{"formula": "Al4 Co3 Rh1", "sg": "No. 123", "case": "+1.5% [001] uniaxial strain", "xc": "SOGGA", "volume [Å³ per atom]": 11.8}
{"formula": "Ga2 O6 Ti7", "sg": "No. 12", "xc": "r2SCAN meta-GGA", "field gradient Vzz (Ga) [×10²¹ V/m²]": 7.98, "field gradient's asymmetry (Ga)": 0.88, "quadrupole coupling size (Ga) [MHz]": 33.0, "highest NQR line (Ga) [MHz]": 18.5}
{"formula": "CdGaSbS", "sg": "R3m", "xc": "r2SCAN+rVV10", "electron density of states mass [m_e]": 0.12, "effective density of conduction states at 300 K [per cm³]": 1e+18, "distance to the next conduction band [eV]": 0.92, "hole mass [m_e]": 0.35, "hole density of states mass [m_e]": 0.85, "effective density of valence states at 300 K [per cm³]": 2e+19}
{"formula": "HgCdTe2 (001) [zincblende (100)]/MgSb2O6 (100) junction", "xc": "r2SCAN+rVV10", "work of separation [J/m²]": 0.497, "shortest distance across [Å]": 2.73, "interface dipole [eV]": -0.933}
{"formula": "K2MnZr2S6", "sg": "C2/m", "xc": "r2SCAN+rVV10", "field gradient Vzz (K) [×10²¹ V/m²]": -2.29, "field gradient's asymmetry (K)": 0.09, "quadrupole coupling size (K) [MHz]": 3.34, "highest NQR line (K) [MHz]": 1.67, "field gradient Vzz (Mn) [×10²¹ V/m²]": 0.77, "field gradient's asymmetry (Mn)": 0.30}
{"formula": "In3 Pt4 Si1 Y2", "sg": "No. 115", "xc": "r2SCAN meta-GGA", "shear modulus [GPa]": 26.0, "Young's modulus [GPa]": 72.9, "Poisson ratio": 0.40, "density [g/cm³]": 10.8, "hydrostatic bulk modulus [GPa]": 121, "universal anisotropy index": 1.1}
{"formula": "Dy2 O3", "sg": "No. 164", "case": "(10-11) surface, top layer half a plane of O, then Dy", "xc": "r2SCAN meta-GGA", "outer atoms move out from slab middle (O) [Å]": -0.54}
{"formula": "Hf3 Pt1 Sb2 Zr3", "sg": "No. 189", "xc": "HSE06 hybrid DFT", "density of states within about 0.2 eV of the Fermi level [states/eV per atom]": 0.442}